HfTiS2Se2 in Pm, no. 6 by PBE+D3(BJ) -> conventional cell volume (6 atoms) 127.3 Å³, volume per atom 21.22 Å³